Formula	Space group	Method	Result
intermetallic LaAuIn	P-62m	r²SCAN	C11 117 GPa; C12 43.3 GPa; C13 65.7 GPa; C33 117 GPa; C44 41.8 GPa
Rh2SrGeSi	I4mm	r²SCAN	C11 212 GPa; C12 86.3 GPa; C13 53.5 GPa; C33 92.0 GPa; C44 70.8 GPa; C66 101 GPa
platinum bismuth selenide (Pt3Bi2Se2)	I213	r²SCAN	C11 111 GPa; C12 60.9 GPa; C44 9.8 GPa
intermetallic CeFe2Al10	Cmcm	r²SCAN	C44 77.1 GPa; C55 84.9 GPa; C66 66.9 GPa